First-principles data

DFT (r2SCAN) predicts that V on Ge(111) has a γ_int of 0.148 J m⁻².